Simulation summary

Calculations on ullmannite-type PdSbS with r²SCAN yield a volume of the unit cell (Z = 4) of 243.6 Å³. Calculations on tetragonal Ga<sub>4</sub>CuAg (P4/mmm) with GGA-PBEsol yield a volume of the unit cell of 103.6 Å³ and a number of atoms in the cell of 6. With r²SCAN, we obtain for monoclinic Sr<sub>3</sub>Si<sub>2</sub>N<sub>2</sub> (P2<sub>1</sub>/m) a volume of the unit cell (14 atoms) of 305.8 Å³. Calculations on trigonal Al<sub>4</sub>Ga<sub>2</sub>N<sub>3</sub>As<sub>3</sub> (P3m1) with vdW-DF2 yield a volume of the unit cell (Z = 1) of 213.7 Å³. Calculations on cubic In<sub>2</sub>LiGe (Fm-3m) with PET-MAD-S 1.6 (machine-learned potential) yield a volume of the unit cell (Z = 4) of 348.8 Å³. With GGA-PBEsol, we obtain for Li (Fm-3m) a volume of the unit cell (4 atoms) of 81.44 Å³ and a volume per atom of 20.36 Å³. Calculations on Na4Ce3SnS8 (R-3m) with r²SCAN yield a volume of the unit cell (hexagonal axes, Z = 3) of 1168 Å³. With r2SCAN+rVV10, we obtain for triclinic Ti<sub>2</sub>Se<sub>5</sub> (P1) a volume of the unit cell (Z = 9) of 1491 Å³ and a volume per atom of 23.66 Å³.